Computed values

| Formula | Space group | Method | Result |
|---|---|---|---|
| Ag$_6$SbNbS$_8$ | P$\bar{4}$m2, No. 115 | BEEF-vdW | cell volume (16 atoms) 512.6 Å³; volume per atom 32.04 Å³ |
| NpPd$_3$ | P6$_3$/mmc, No. 194 | optPBE-vdW | unit-cell volume (Z = 4) 289.1 Å³; volume per atom 18.07 Å³ |
| bcc molybdenum | - | r2SCAN meta-GGA | unit cell volume (2 atoms) 31.36 Å³ |
| NaCl-type mercury sulfide | - | r2SCAN+D3(BJ) | conventional cell volume 166.0 Å³; number of atoms in the cell 8 |
| CaHfSb$_2$ | R3m, No. 160 | DFT (PBEsol) | volume of the conventional unit cell (hexagonal axes) 327.4 Å³; number of formula units Z 3 |
| Sr$_2$BiH | P4/mmm, No. 123 | PET-MAD-S 1.6 (machine-learned potential) | cell volume (4 atoms) 125.1 Å³ |
| TiCoNiAl5 | I4mm | MACE-MPA-0 (machine-learned potential) | unit cell volume (16 atoms) 220.9 Å³ |
| KTiO(OH)$_3$ | R3, No. 146 | HSE06 hybrid DFT | unit cell volume (hexagonal axes, 27 atoms) 376.4 Å³ |
| Y4Pd2ZnGa | R-3m | r2SCAN+rVV10 | cell volume (hexagonal axes, Z = 3) 524.3 Å³ |
| rocksalt rubidium chloride | - | r2SCAN meta-GGA | unit cell volume (8 atoms) 291.6 Å³ |
| Ta$_2$V$_3$Re$_6$Si | Amm2, No. 38 | DFT (PBEsol) | unit cell volume 344.5 Å³; number of atoms in the cell 24 |
| SrCl2 | Pnnm | r2SCAN meta-GGA | unit-cell volume (6 atoms) 197.5 Å³ |
| normal spinel magnesium aluminate | - | rigid-ion Morse (force field) | cell volume V (Z = 8) 526.0 Å³; volume per atom 9.393 Å³ |
| OsReO6 | P4/mmm | DFT (PBEsol) | unit-cell volume 104.5 Å³; number of formula units Z 1 |
| Y$_8$Zn$_2$Ga | C2/m, No. 12 | r2SCAN meta-GGA | unit-cell volume (Z = 2) 602.6 Å³ |
| PbGa$_2$Te$_2$Se$_2$ | Cccm, No. 66 | HSEsol | volume of the conventional unit cell (28 atoms) 796.6 Å³ |